C24H20N2O12 in No. 2 / r²SCAN+rVV10 / hole mass (at 5° from c) 4.9 m_e / hole mass (at 26° from [1−10]) 10 m_e
HfSnSi2O7 in No. 5 / r2SCAN meta-GGA / hole mass (at 25° from the normal to the ab plane) 1.2 m_e / hole mass (along b) 2.8 m_e / hole mass (at 5° from [10−1]) 19 m_e
C7H10ClN in No. 29 / r²SCAN+rVV10 / hole mass (along b) 2.2 m_e / hole mass (along c) 4.2 m_e
Cs3GaO3 in No. 12 / r2SCAN meta-GGA / hole mass (at 11° from [101]) 10 m_e / hole mass (at 8° from [10−1]) 14 m_e / hole mass (along b) 17 m_e
KCu2H3P2O8F2 in C2/m / r2SCAN meta-GGA / hole mass (along b) 3.9 m_e / hole mass (along a) 4.9 m_e
Rb2Pb(OH)6 in No. 148 / r2SCAN meta-GGA / hole mass (in the ab plane) 9.3 m_e / hole mass (along c) 3.3 m_e
KLiMgS2 in No. 12 / r2SCAN meta-GGA / hole mass (at 18° from a) 1.9 m_e / hole mass (along b) 3.2 m_e / hole mass (at 18° from the normal to the ab plane) 8.6 m_e
TlMnVBr6 in C2 / r²SCAN+U+rVV10 / hole mass (at 12° from [101]) 0.79 m_e / hole mass (along b) 1.5 m_e / hole mass (at 14° from [10−1]) 1.6 m_e
C10H4CuN5O2 in No. 2 / r²SCAN+rVV10 / hole mass (at 3° from [10−1]) 0.72 m_e / hole mass (at 7° from [1−11]) 7.2 m_e / hole mass (at 20° from [110]) 27 m_e
C15H10BF2N3O2 in No. 2 / r²SCAN+rVV10 / hole mass (at 16° from [1−10]) 2.8 m_e / hole mass (at 16° from [110]) 12 m_e
Cs3RbMo2S8 in No. 164 / r²SCAN+rVV10 / hole mass (in the ab plane) 2.2 m_e / hole mass (along c) 11 m_e
C8H8O4Zn in No. 2 / r²SCAN+rVV10 / hole mass (along b) 2.9 m_e / hole mass (at 4° from a) 37 m_e
BiCrCl6 in No. 5 / r²SCAN+U+rVV10 / hole mass (at 2° from [101]) 3.7 m_e / hole mass (along b) 8.3 m_e / hole mass (at 6° from [10−1]) 12 m_e
Cd4Te3Se in No. 25 / r²SCAN+rVV10 / hole mass (along a) 0.23 m_e / hole mass (along c) 0.73 m_e / hole mass (along b) 3.5 m_e
BaSr2In2As4 in No. 12 / r²SCAN+rVV10 / hole mass (at 27° from the normal to the ab plane) 0.27 m_e / hole mass (at 6° from [10−1]) 0.54 m_e / hole mass (along b) 0.61 m_e
MnInF3 in Ama2 / r²SCAN+U / hole mass (along b) 1.2 m_e / hole mass (along a) 1.8 m_e / hole mass (along c) 3.5 m_e